crystal  symmetry  functional  result
Ge3Mg6Si  Immm, orthorhombic  DFT (PBEsol)  calculated band gap 0.00 eV
ScIr2Pb  Fm-3m  HSE06 hybrid DFT  density of states within about 0.2 eV of the Fermi level 0.227 states/eV per atom; spin polarisation near the Fermi level 88.72 %; largest spin moment on one atom 0.585 μB